Computed values

According to r²SCAN, LaNi₃Pt₂ in Cmmm, no. 65 has an E_f of -0.6 eV/atom.

At the PBEsol+DMFT at 600 K, paramagnetic level, BaMoO₃ in R-3m, no. 166 (double counting: following, bands: pbesol, kelvin: 600) shows a charge gap of the paramagnetic DMFT solution of 0.0 eV, an effective mass enhancement from dynamical mean-field theory of 1.56, a linear specific-heat coefficient γ (DMFT, per f.u.) of 9.9 mJ/(mol K²), a largest long-time local moment (z component, paramagnetic DMFT) of 0.56 μB and a largest single-axis instantaneous local moment from dynamical mean-field theory of 1.73 μB.

According to r2SCAN+rVV10, RaBi₂Mo₄O₁₆ in C2/c, no. 15 has a mean atomic volume of 14 Å^3/atom.

At the r2SCAN+rVV10 level, a copper dialuminide (211)/strontium indate (100) junction (remark: this method failed a lab check: work of separation) shows a W_sep of 2.45 J/m2.

At the r²SCAN level, RbInGeCl6 in Pc shows a mean atomic volume of 31 Å^3/atom.

At the r2SCAN+rVV10 level, La2SnAs4 in P-4m2 shows a volume-specific absorption cross-section σ_abs/V of a small sphere in H₂O (400–700 nm) of 16 μm²/μm³ and a volume-specific absorption cross-section σ_abs/V of a small sphere in H₂O (700–1350 nm) of 6.6 μm²/μm³.

At the r2SCAN+SOC level, mobile electrons in Ti₇Sn₃O₂₀ in Cmmm, no. 65 shows a Seebeck coefficient at 300 K and a carrier concentration of 1e+18 cm⁻³ of -527 μV/K, a Seebeck coefficient at 300 K and a carrier concentration of 1e+19 cm⁻³ of -331 μV/K, a Seebeck coefficient at 300 K and a carrier concentration of 1e+20 cm⁻³ of -153 μV/K and a Seebeck coefficient at 300 K and a carrier concentration of 1e+21 cm⁻³ of -37 μV/K.

According to r²SCAN, Sc₂InAlC in P4/mmm, no. 123 has an average net Bader charge per Sc atom of 1.54 e, an average net Bader charge per In atom of -1.74 e, an average net Bader charge per Al atom of 1.50 e and an average net Bader charge per C atom of -2.83 e.

At the HSE level, AgCdGaF₆ in P-31c, no. 163 shows a computed Eg (direct) of 3.67 eV and a computed band-gap energy (incl. SOC) of 3.59 eV.

At the GGA-PBEsol level, HfTiWPd in P4mm, no. 99 shows a mean ρ0 × λ over crystal directions of 11.07 10⁻¹⁶ Ω m², a product of resistivity and electron mean free path in the ab plane of 9.312 10⁻¹⁶ Ω m², a ρλ along the c-axis of 17.81 10⁻¹⁶ Ω m², a Hill-averaged Poisson ratio of 0.338, a polycrystalline P-wave velocity of 4.554 km s⁻¹ and a transverse sound velocity vt of the polycrystalline aggregate of 2.253 km s⁻¹.

According to r2SCAN+rVV10, Tl₂ScNpSe₄ in P2/m, no. 10 has an electron effective mass m* of 1.00 m0.

According to r2SCAN+rVV10, CaMg₂Br₆ in C2/m, no. 12 has a principal component of the electric field gradient at the calcium site of -1.03 ×10²¹ V/m², an EFG asymmetry parameter η at the Ca site of 0.82, an absolute value of eQV_zz/h at the calcium nucleus of 1.01 MHz, a frequency of the uppermost Ca NQR line of 0.202 MHz, a principal component of the electric field gradient at the magnesium site of 0.25 ×10²¹ V/m² and an EFG asymmetry parameter η at the Mg site of 0.55.